Computed values

## AlGeO3 (space group P-31m)
r2SCAN results
depth of the hole polaron level: 1.15 eV
energy gain upon hole self-trapping: 0.23 eV
energy level above the VBM of a hole self-trapped on O: 0.00 eV